Simulation summary

O2 Sn1 Zn1 (P4mm) | vdW-DF-C09 | volume of the conventional unit cell (Z = 1): 62.97 Å³
Bi2 Sb1 Se3 (P-3m1) | r2SCAN+rVV10 | volume of the unit cell: 354.7 Å³ | number of atoms in the cell: 12